First-principles data

We ran r2SCAN+rVV10 on Rh2 Sb4 Sr3 (C2/m) and found that its DOS at E$_F$ is 0.43 per eV per atom.
When Au1 Pt2 Y3 Zn3 (P-62m) is calculated with r2SCAN, the DOS at E$_F$ is 0.65 per eV per atom.
We ran r2SCAN on Y2InB2 (Cmmm) and found that its DOS at E$_F$ is 0.52 per eV per atom.
We ran r2SCAN on Pt3 Sb2 (P-3m1) and found that its DOS at E$_F$ is 0.40 per eV per atom.
When Ir3 Mg1 Rh4 (C2/m) is calculated with r2SCAN, the DOS at E$_F$ is 0.82 per eV per atom.